Simulation summary

Within DFT-PBEsol, TaAu2Al (space group P63/mmc) is found to have a lowest ω_opt(Γ) (< 0 if imaginary) of 52.44 cm^-1.
Within N12, Hf1 Zn1 Zr1 (space group I4mm) (keeping the ZrTiZn lattice) is found to have a lowest ω_opt(Γ) (< 0 if imaginary) of 149.3 cm^-1.
ordered In0.5Ga0.5S (space group I4/mcm) was studied in DFT-r2SCAN, where its lowest ω_opt(Γ) (< 0 if imaginary) equals 48.70 cm^-1.
Within DFT-PBEsol, C4 Mo1 Nb1 Ta2 (space group Pmmm) is found to have a lowest ω_opt(Γ) (< 0 if imaginary) of 95.33 cm^-1.
Within DFT-r2SCAN, Ag1 Cu1 S4 Tl2 (space group I-42m) is found to have a lowest ω_opt(Γ) (< 0 if imaginary) of 40.77 cm^-1.
ordered LaRuSi0.75Ge0.25 (space group I4mm) (pressurized to 0.5 GPa) was studied in PET-MAD-S 1.6 (machine-learned potential), where its lowest ω_opt(Γ) (< 0 if imaginary) equals 75.31 cm^-1.
Within HSE06+D3(BJ), Nb1 S2 (space group R-3m) (-1.5% isotropic strain within the (0001) plane) is found to have a lowest ω_opt(Γ) (< 0 if imaginary) of 244.3 cm^-1.
Mn2 Sc1 Si2 (space group I4/mmm) was studied in PET-OMat-S (machine-learned potential), where its lowest ω_opt(Γ) (< 0 if imaginary) equals 183.3 cm^-1.
Within DFT-r2SCAN, ordered Mg0.5Zn0.5S0.75Se0.25 (space group Pm) (uniaxially strained by +1.6% along [010], zero transverse strain) is found to have a lowest ω_opt(Γ) (< 0 if imaginary) of 68.43 cm^-1, a ⟨ε_∞⟩ of 4.699 and a n_∞ (orientational average) of 2.168.
Ag3 Pd1 (space group I4/mmm) was studied in EAM (force field), where its lowest ω_opt(Γ) (< 0 if imaginary) equals 117.8 cm^-1.
Within DFT-PBEsol, Be1 Li2 Sb2 Zn1 (space group P-4m2) is found to have a lowest ω_opt(Γ) (< 0 if imaginary) of 57.15 cm^-1.
Within PET-OMat-S (machine-learned potential), Sn3HgS4 (space group Cmmm) is found to have a lowest ω_opt(Γ) (< 0 if imaginary) of -52.46 cm^-1.
Within SevenNet-l3i5 (machine-learned potential), Hf1 Pt4 (space group I4/m) (keeping the VPt4 lattice) is found to have a lowest ω_opt(Γ) (< 0 if imaginary) of 112.2 cm^-1.
Al1 Ga1 Mg1 (space group I4mm) was studied in DFT-HSE06, where its lowest ω_opt(Γ) (< 0 if imaginary) equals 104.6 cm^-1.
H6 Li1 Na2 Rh1 (space group P-3m1) was studied in PET-MAD-S 1.6 (machine-learned potential), where its lowest ω_opt(Γ) (< 0 if imaginary) equals 130.9 cm^-1.
Ag1 Cu1 (space group P6/mmm) (keeping the CuIn lattice) was studied in DFT-HSE06, where its lowest ω_opt(Γ) (< 0 if imaginary) equals -44.84 cm^-1.
Cd4 Sc1 Zr3 (space group I4mm) was studied in MACE-MPA-0 (machine-learned potential), where its lowest ω_opt(Γ) (< 0 if imaginary) equals 67.30 cm^-1.
Li2BaSnO4 (space group I-42m) was studied in DFT-PBEsol, where its lowest ω_opt(Γ) (< 0 if imaginary) equals 131.8 cm^-1, its ⟨ε_∞⟩ equals 3.805, its n_∞ (orientational average) equals 1.951 and its Δn (n_e − n_o) equals 0.043.
Within DFT-PBEsol, ordered Ba0.75Sr0.25O (space group Pm-3m) (shear strain of +4.5% between the [110] and [001] directions) is found to have a lowest ω_opt(Γ) (< 0 if imaginary) of -94.70 cm^-1, a ⟨ε_∞⟩ of 4.203 and a n_∞ (orientational average) of 2.050.
Al4 Sr1 Y1 (space group F-43m) (-1% isotropic strain within the (110) plane) was studied in PET-OMAD-S (machine-learned potential), where its lowest ω_opt(Γ) (< 0 if imaginary) equals 129.3 cm^-1.
Within DFT-HSE06, Ag2 Sc1 Y1 (space group Fm-3m) is found to have a lowest ω_opt(Γ) (< 0 if imaginary) of 61.71 cm^-1.
Within PET-OMat-S (machine-learned potential), Ba2 Hg1 P2 (space group I4/mmm) is found to have a lowest ω_opt(Γ) (< 0 if imaginary) of 39.77 cm^-1.
Within DFT-r2SCAN, AuSnSb2 (space group Cmmm) is found to have a lowest ω_opt(Γ) (< 0 if imaginary) of 25.92 cm^-1.
As1 Li1 O4 Zn1 (space group I-4) (keeping the LiZnPO4 lattice) was studied in DFT-PBEsol, where its lowest ω_opt(Γ) (< 0 if imaginary) equals 159.9 cm^-1.
Within MEAM (force field), B2 NiMn (space group Pm-3m) (+4.5% uniaxial strain along [001]) is found to have a lowest ω_opt(Γ) (< 0 if imaginary) of 302.9 cm^-1.
S1 Sb1 (space group P-3m1) (shear strain of +1.5% between the [11-20] and [0001] directions) was studied in rVV10, where its lowest ω_opt(Γ) (< 0 if imaginary) equals 15.78 cm^-1.
ordered Mg0.5Hg0.5S (space group I-42d) was studied in MACE-MPA-0 (machine-learned potential), where its lowest ω_opt(Γ) (< 0 if imaginary) equals 37.89 cm^-1.
Ag1 Ga1 Zr1 (space group C2/m) was studied in DFT-PBEsol, where its lowest ω_opt(Γ) (< 0 if imaginary) equals 86.05 cm^-1, its λ_e-ph equals 0.406 and its electron MFP at 300 K equals 4.483 nm.
Within DFT-r2SCAN, Ta3Ru (space group Immm) is found to have a lowest ω_opt(Γ) (< 0 if imaginary) of 130.1 cm^-1.
Al4 As7 In4 N1 (space group R3m) (pressurized to 1 GPa) was studied in DFT-r2SCAN, where its lowest ω_opt(Γ) (< 0 if imaginary) equals 27.11 cm^-1.
Within DFT-r2SCAN, Mg5ZnS2Te4 (space group P3m1) is found to have a lowest ω_opt(Γ) (< 0 if imaginary) of 24.73 cm^-1.
Within DFT-PBEsol, Al4 As3 Ga2 N3 (space group Cm) (uniaxially strained by +1.6% along [100], zero transverse strain) is found to have a lowest ω_opt(Γ) (< 0 if imaginary) of 44.08 cm^-1.